First-principles data

1. tungsten aluminum boride MAB phase: r²SCAN ħω_p 3.5 eV, root-mean-square Fermi velocity 0.54 ×10⁶ m/s, D(E<sub>F</sub>) including both spins 0.18 per eV per atom, electron-phonon coupling parameter λ<sub>ep</sub> 0.25, transport electron-phonon coupling constant 0.25, energy below which phonons contribute 50% of the transport coupling constant λ<sub>tr</sub> 20 meV
2. ZrRhGe (Pnma): r²SCAN ħω_p 3.1 eV, root-mean-square Fermi velocity 0.32 ×10⁶ m/s, ω<sub>log</sub> 16 meV, root-mean-square phonon energy ħω_2 weighted by electron–phonon coupling 18 meV, electron-phonon coupling constant λ times mean square phonon energy 190 meV², energy below which phonons contribute 50% of the EPC constant λ 16 meV
3. Co2B (I4/mcm): PBEsol ω<sub>p</sub> for majority-spin electrons 3.8 eV, density of states at the Fermi energy in the majority spin channel 0.26 per eV per atom, majority-spin electron–phonon coupling constant λ 0.23, λ<sub>tr</sub> (majority spin) 0.25, spin-resolved plasma frequency (minority channel) 2.7 eV, density of states at the Fermi energy in the minority spin channel 0.78 per eV per atom
4. BaAu (Pnma, No. 62): PBEsol + spin-orbit coupling ħω_p 2.4 eV, root-mean-square Fermi velocity 0.35 ×10⁶ m/s, D(E<sub>F</sub>) including both spins 0.60 per eV per atom, electron-phonon coupling parameter λ<sub>ep</sub> 0.30, transport electron-phonon coupling constant 0.30, energy below which phonons contribute 50% of the transport coupling constant λ<sub>tr</sub> 6.9 meV